First-principles data

Crystal; Space group; Method; Volume-specific absorption cross-section σ_abs/V of a small sphere in H₂O (400–700 nm) [μm²/μm³]; Volume-specific absorption cross-section σ_abs/V of a small sphere in H₂O (700–1350 nm) [μm²/μm³]
NiCuGa; Cm; r2SCAN; 22; 6.2
La3Au2N; Cmcm; r2SCAN; 28; 7.3
Mn5C2; C2/c; r2SCAN; 14; 4.3
La2Ni2Rh; Immm; r2SCAN; 12; 4.6
Ir5Zn2SiB2; P4/mbm; r2SCAN; 12; 6.7
Pt8In2Bi; P4/mmm; r2SCAN; 13; 2.7
Hf3PtN; Cmcm; r2SCAN; 18; 5.0
CaSn3S4; Cmmm; r2SCAN; 8.6; 2.3
La6SbP3S2; C2/m; r2SCAN+rVV10; 10; 14
NiCu5; Amm2; r2SCAN; 19; 3.8
YAg2Zn; Cmcm; r2SCAN; 37; 3.7
Pr2MgNi2; P4/mbm; r2SCAN; 16; 4.5